Computed values

orthorhombic Rb<sub>2</sub>PdTe<sub>2</sub> (Immm, #71) / r²SCAN+rVV10 / volume of the unit cell (10 atoms): 369.2 Å³
tetragonal rhodium monoboride (RhB) (I4<sub>1</sub>md, #109) / DFT (r2SCAN) / volume of the unit cell: 81.99 Å³ / number of formula units Z: 4
tetragonal SmCoSn (P4/nmm, #129) / PET-OMat-S (machine-learned potential) / volume of the unit cell: 135.9 Å³ / number of atoms in the cell: 6
monoclinic Li<sub>4</sub>Ni<sub>5</sub>Co<sub>3</sub>O<sub>16</sub> (Cm, #8) / r²SCAN+U / unit cell volume (Z = 2): 506.8 Å³
orthorhombic Y<sub>5</sub>Ge<sub>6</sub> (Cmmm, #65) / DFT (r2SCAN) / cell volume (Z = 2): 491.0 Å³
orthorhombic Mn<sub>2</sub>Co<sub>3</sub>Tl (Cmmm, #65) / BEEF-vdW / unit cell volume: 161.8 Å³ / number of atoms in the cell: 12
CrRh (Pmma) / hybrid DFT (HSE06) / unit cell volume (Z = 2): 49.33 Å³
rhombohedral Y<sub>2</sub>Zr<sub>2</sub>N<sub>3</sub> (R-3m, #166) / DFT (r2SCAN) / unit-cell volume (hexagonal axes, 21 atoms): 323.0 Å³ / volume per atom: 15.38 Å³
BaSrHfZrO6 (F-43m) / DFT (r2SCAN) / volume of the unit cell: 577.1 Å³ / number of atoms in the cell: 40 / volume per atom: 14.43 Å³
hexagonal CdGa (P-6m2, #187) / DFT (PBEsol) / unit cell volume (Z = 1): 40.05 Å³ / volume per atom: 20.03 Å³
hexagonal Al<sub>2</sub>LuScO<sub>6</sub> (P-6m2, #187) / DFT (PBEsol) / volume of the conventional unit cell: 117.5 Å³ / number of atoms in the cell: 10
triclinic C<sub>17</sub>H<sub>12</sub>ClNO<sub>2</sub> (P-1, #2) / r²SCAN+rVV10 / unit cell volume: 636.2 Å³ / number of atoms in the cell: 66 / volume per atom: 9.640 Å³